First-principles data

When Mg5SrSb4 (space group P-3m1) is calculated with r²SCAN, the energy released on reaction with solid magnesium is 0.00 eV per Mg atom and the weight gain in the first step of magnesium uptake is 0.0 %.